When CoCu2O5Si (C2/m) is calculated with hybrid DFT (HSE06), the HSE06 integrated intensity of the strongest infrared band is 891 km/mol per formula unit, the volume-normalized sum of all IR mode intensities calculated with HSE06 is 50.60 km/mol per Å³, the HSE06 IR intensity ratio I_max/ΣI is 17 % and the ω_max(Γ) in HSE06 without LO-TO splitting is 968 cm-1.